DFT results

At the r2SCAN+rVV10 and r2SCAN level, ordered Mg0.25Cd0.5Zn0.25Se (space group I-4, No. 82) shows a ⟨ħω_LO⟩ of 28 meV.
According to r2SCAN+rVV10 and r2SCAN, ZnIn2Se4 (space group I-4) has a ⟨ħω_LO⟩ of 25 meV.
According to DFT-r2SCAN, MgCd2O3 (space group Cmc21, No. 36) has a ⟨ħω_LO⟩ of 61 meV.
According to DFT-r2SCAN, CdBeSe2 (space group Cm, No. 8) has a ⟨ħω_LO⟩ of 33 meV.
At the r2SCAN+rVV10 and r2SCAN level, MoSeS (space group P-3m1, No. 164) shows a ⟨ħω_LO⟩ of 34 meV.
According to r2SCAN+rVV10 and r2SCAN, CaSn3S4 (space group Pm, No. 6) has a ⟨ħω_LO⟩ of 28 meV.
According to DFT-r2SCAN, Zn4V2O9 (space group P-3c1, No. 165) has a ⟨ħω_LO⟩ of 63 meV.
At the DFT-r2SCAN level, Ca2LaTaN4 (space group Pmn21, No. 31) shows a ⟨ħω_LO⟩ of 61 meV.
According to r2SCAN+rVV10 and r2SCAN, CuGaI4 (space group I-4, No. 82) has a ⟨ħω_LO⟩ of 18 meV.
At the r2SCAN+rVV10 and r2SCAN level, Mo3Se4S2 (space group P3m1, No. 156) shows a ⟨ħω_LO⟩ of 37 meV.
According to DFT-r2SCAN, arsenopyrite-type RuSbTe has a ⟨ħω_LO⟩ of 30 meV.
At the DFT-r2SCAN level, double perovskite Ba2ScNbO6 (space group Fm-3m) shows a ⟨ħω_LO⟩ of 76 meV.
According to DFT-r2SCAN, rutile GeO2 has a ⟨ħω_LO⟩ of 87 meV.
At the DFT-r2SCAN level, CaMg4S5 (space group C2/m) shows a ⟨ħω_LO⟩ of 47 meV.
At the DFT-r2SCAN level, Y2GaSbO7 (space group Imma, No. 74) shows a ⟨ħω_LO⟩ of 61 meV.